First-principles data

| formula | symmetry | system | method | remark | E_form [eV] |
|---|---|---|---|---|---|
| MnWO4 | P2/c | neutral W vacancy, 24-atom cell, from the pure elements | rSCAN | doubtful: it includes the strain energy of another functional's geometry | 9.24 |
| Mn2Ti | Fd-3m | neutral point defect V_Ti, 24-atom supercell, Mn-rich conditions | PET-OMat-S (machine-learned potential) | - | 3.01 |